Calculated properties

formula & space group & system & functional & remark & result \\
\hline
orthorhombic RaAsF & Cmcm & - & r2SCAN+rVV10 & - & density of states at the Fermi level with spin-orbit coupling 0.17 per eV per atom \\
orthorhombic mercury(I) tellurite (Hg2TeO3) & Pma2 & - & r²SCAN & signs depend on the cell's orientation & frequency-doubling coefficient d33 12.9 pm/V; frequency-doubling coefficient d32 2.57 pm/V; frequency-doubling coefficient d31 1.79 pm/V \\
monoclinic RbKCuAs & P2_1/m & - & PET-OMat-S (machine-learned potential) & - & isotropic shear modulus μ (Hill approximation) 10.30 GPa; isotropic Young's modulus in the Voigt–Reuss–Hill (VRH) scheme 26.18 GPa; Poisson's ratio (Voigt–Reuss–Hill average) 0.272; longitudinal sound velocity v_l (polycrystalline) 3.018 km s⁻¹; aggregate shear-wave velocity V_S 1.690 km s⁻¹; elastic Debye temperature θ_D 179.7 K \\
orthorhombic Ba2NiZrS5 & Cmc2_1 & - & HSE & - & computed minimum vertical gap between the valence and conduction bands 1.35 eV \\
orthorhombic TiTa5W6(001) surface & Immm & 13.6 Å thick layer & HSE & - & E_vac − E_F 4.98 eV \\
Ba2ZnCl6 & P21/c & - & HSE & - & computed minimum vertical gap between the valence and conduction bands 6.07 eV; computed E_gap with SO coupling 6.06 eV \\
Sr2Ti2O5 & Cc & - & r2SCAN+U & - & shortest Ti–O bond length 1.91 Å; shortest Sr–O bond length 2.48 Å \\
monoclinic calcium sulfite (CaSO3) & P2_1/c & - & r²SCAN & - & specific heat capacity at constant volume c_V (T = 298 K) 0.741 kJ/(kg K) \\
orthorhombic zirconium pyrophosphate (ZrP2O7) & Pnnm & - & r²SCAN & - & computed bandgap 4.90 eV \\
orthorhombic tin selenide(011) surface & Pnma & Se-terminated, with Sn beneath & r2SCAN+rVV10 & - & onset of empty surface states below the bulk CB edge 0.12 eV; isotropic surface stress f (tensile positive) 0.2 N/m \\
monoclinic Ag2HgSiTeS3 & Cm & - & HSE06 with spin–orbit coupling & - & intrinsic σ/τ along the most conductive axis at 600 K 0.00015 ×10¹⁸ per Ω m s; intrinsic σ/τ along the most conductive axis at 900 K 0.0097 ×10¹⁸ per Ω m s; undoped conductivity-to-relaxation-time ratio in the second most conductive principal direction at 600 K 0.00012 ×10¹⁸ per Ω m s; undoped conductivity-to-relaxation-time ratio in the second most conductive principal direction at 900 K 0.0076 ×10¹⁸ per Ω m s; smallest principal value of intrinsic σ/τ at 600 K 9.7e-05 ×10¹⁸ per Ω m s; smallest principal value of intrinsic σ/τ at 900 K 0.0057 ×10¹⁸ per Ω m s \\
rhombohedral CuGePSe & R3m & - & r²SCAN & - & lightness (L*) 64; a* coordinate in CIELAB color space -3; CIELAB yellow-blue coordinate b* -4; C*_ab 5 \\
tetragonal Ti2CrIr2CuAl2 & P-4m2 & - & r²SCAN & - & 3d-projected local density of states at the Fermi level per eV per titanium atom 0.32; 3d-projected local density of states at the Fermi level per eV per chromium atom 0.71; 5d-projected local density of states at the Fermi level per eV per iridium atom 0.12; 3d-projected local density of states at the Fermi level per eV per copper atom 0.051; 3p-projected local density of states at the Fermi level per eV per aluminum atom 0.062 \\
chalcopyrite GaAlN2 & - & nitrogen-site carbon & r2SCAN with HSE06 band edges & - & ZPL energy for electron capture by the 0 charge state 2.72 eV; E_rel (e⁻ capture at q = 0) 0.65 eV; avg. phonon energy (e⁻ capture at q = 0) 73 meV; S (Huang–Rhys, lower bound) for e⁻ capture at q = 0 8.9; classical barrier for nonradiative electron capture in the 0 charge state 1.66 eV; peak photon energy emitted if electron capture by the 0 charge state is radiative 2.07 eV \\
cubic Ca3PN (110)/orthorhombic LaYO3 (100) & - & - & r2SCAN+rVV10 with HSE06 band edges & - & hole barrier from Ca3PN into LaYO3 3.32 eV; electron barrier from LaYO3 into Ca3PN -1.41 eV \\
TaN (110)/ML PtSe2 junction & - & - & r2SCAN+rVV10 & the sheet didn't stay whole & work of adhesion W_adh for rigid separation 2.985 J m⁻²; interlayer distance 2.291 Å; contact work function 4.330 eV; ΔE_vac on adding the sheet 0.678 eV \\
orthorhombic Ti3Zn2Al2 & Cmmm & - & r²SCAN & - & C11 219 GPa; C12 70.8 GPa; C13 77.5 GPa; C22 228 GPa; C23 58.7 GPa; C33 206 GPa \\
orthorhombic Sr2YAlS5 & Cmc2_1 & T/K = 300 & r²SCAN & - & κ-weighted median phonon group velocity for transport along the least conductive direction 2.2 km s⁻¹; median τ of heat-carrying phonons along the direction of lowest κ 16 ps \\
triclinic C11H9F3N4O7S & P-1 & - & r2SCAN+rVV10 & - & mean Bader atomic volume of carbon 9.1 Å3; mean Bader atomic volume of hydrogen 5.6 Å3; mean Bader atomic volume of oxygen 16.8 Å3; mean Bader atomic volume of nitrogen 8.8 Å3; mean Bader atomic volume of sulfur 4.7 Å3; mean Bader atomic volume of fluorine 15.4 Å3 \\
tetragonal CaPt2ZnGa & I-4m2 & - & r²SCAN & - & Pt 5d orbital occupancy per atom 9.2; occupied Pt 5d band center relative to the Fermi level -3.41 eV; Zn 3d orbital occupancy per atom 10; occupied Zn 3d band center relative to the Fermi level -7.38 eV; Ga 4s orbital occupancy per atom 1.4; occupied Ga 4s band center relative to the Fermi level -6.80 eV \\
monoclinic V8CN2 & C2/m & - & r²SCAN & - & zz component of the C electric-field-gradient tensor in its principal axis system -0.71 ×10²¹ V/m²; C quadrupolar asymmetry parameter η_Q 0.16; zz component of the N electric-field-gradient tensor in its principal axis system 2.08 ×10²¹ V/m²; N quadrupolar asymmetry parameter η_Q 0.85; absolute value of the nuclear quadrupole coupling constant of nitrogen 1.03 MHz; highest-frequency N NQR line 0.991 MHz \\
monoclinic GeS2O8 & C2/m & - & rVV10 & - & K_0 24 GPa \\
hexagonal Ti3Nb & P6_3/mmc & - & r²SCAN & - & free-carrier plasma frequency 4.05 eV; Fermi velocity v_F (rms) 2.54 ×10⁵ m/s; bulk resistivity × electron mean free path 8.38 ×10⁻¹⁶ Ω m²; smallest principal plasma frequency 4.02 eV; maximum Drude plasma frequency 4.12 eV; ρλ product along the best axis 7.39 ×10⁻¹⁶ Ω m² \\
Ba2Pd2Sn & Fdd2 & - & r²SCAN & - & plasmonic figure of merit −ε′/ε″ at 633 nm 0.37; solar absorptance of an opaque sample 47 %; visible transmittance T_vis at a film thickness of 10 nm 36 %; width of the hyperbolic region 0.00 eV; mean ε2 over 800–2500 nm (interband only, no Drude term) 30 \\